Calculated properties

CaOBr (C2/m, #12) by r2SCAN (remark: doubtful: two programs disagree under PBEsol) => volume of the conventional unit cell 269.0 Å³, number of formula units Z 4, volume per atom 22.41 Å³
thallium lanthanum cerium selenide Tl4La3CeSe8 (R-3m, #166) by r2SCAN+rVV10 => cell volume V (hexagonal axes, Z = 3) 1513 Å³, volume per atom 31.52 Å³
pyrochlore yttrium hafnate by r2SCAN+rVV10 => unit cell volume 1134 Å³, number of formula units Z 8
K2NpPuN4 (P2/m) by r2SCAN => unit cell volume 135.9 Å³, number of atoms in the cell 8
gallium aluminum nitride GaAlN2 (R-3m, #166) by r2SCAN => volume of the unit cell (hexagonal axes) 105.9 Å³, number of formula units Z 3
francium lithium molybdenum iodide Fr2LiMoI6 (Fm-3m, #225) by r2SCAN+U+rVV10 => cell volume (Z = 4) 1576 Å³, volume per atom 39.39 Å³
SrAl2ZrO6 (I-42m) by PBE => unit cell volume (20 atoms) 208.7 Å³
lanthanum indium gallium germanide La6In8GaGe (I4/m, #87) by optB88-vdW => unit cell volume (Z = 2) 928.7 Å³
B6NSb5 (Pmm2) by PET-OMat-S (machine-learned potential) => unit cell volume 194.1 Å³, number of atoms in the cell 12, volume per atom 16.17 Å³
irarsite (IrAsS) (P213, #198) by HSE06 => unit cell volume (Z = 4) 193.3 Å³
tungsten molybdenum chromium carbide WMo2CrC4 (Imm2, #44) by PBEsol => volume of the unit cell 311.8 Å³, number of atoms in the cell 32
BaCa2 intermetallic (P63/mmc, #194) by r2SCAN => volume of the unit cell 297.7 Å³, number of formula units Z 2
BaHgSn intermetallic (P63/mmc, #194) by PBEsol => unit-cell volume (Z = 2) 195.6 Å³
ZnBe2S3 (Fdd2) by r2SCAN => volume of the unit cell (96 atoms) 1541 Å³
AgAlS2 (silver aluminum sulfide) (P3m1, #156) by HSE03 => cell volume (4 atoms) 73.49 Å³
cobalt silver gallium antimonide CoAgGaSb (Pmn21, #31) by PBE => unit-cell volume 140.5 Å³, number of atoms in the cell 8